Computed values

According to DFT (PBE), Cs2ReBr6 (No. 225) has a volume of the conventional unit cell of 1363 Å³ and a number of formula units Z of 4.